r2SCAN predicts that Y8CSe4S3 (R-3m) has a formation energy of -2.00 eV/atom.
SevenNet-l3i5 (machine-learned potential) predicts that Pb2HfZrO6 (Fm-3m) has a formation energy of -2.46 eV/atom.